Q: What does LDA give for BaCaSe2 (P63/mmc)?
A: The lowest zone-centre optic mode frequency (negative when imaginary) is 58.29 cm⁻¹.

Task: estimate the PBEsol result for V2AlC MAX phase (P63/mmc) (+1.5% uniaxial strain along [1-100]).
Answer: lowest zone-centre optic mode frequency (negative when imaginary) 110.1 cm⁻¹